Task: estimate the r²SCAN result for LaCuIn in P-62m.
Answer: net moment 0.00 μB per atom